First-principles data

| formula | symmetry | system | method | result |
|---|---|---|---|---|
| rhombohedral B₆As (boron subarsenide) | R3̄m, rhombohedral | - | r2SCAN+rVV10, harmonic, at constant volume | harmonic heat capacity at 298 K by r2SCAN 85.4 J/(mol K) |
| cubic Nb (niobium) | Fd3̄m, cubic | (111)-oriented surface, 6.6 Å thick film | PBEsol+DMFT | electronic heat capacity coefficient γ 2.313 mJ/(mol K²) |